DFT results

1. CuInSe<sub>2</sub> (copper indium selenide) (Pna2<sub>1</sub>): DFT (r2SCAN) net magnetic moment 0.00 μB per formula unit
2. lithium tin telluride LiSnTe<sub>2</sub> (R-3m): DFT (r2SCAN) net magnetic moment 0.00 μB per formula unit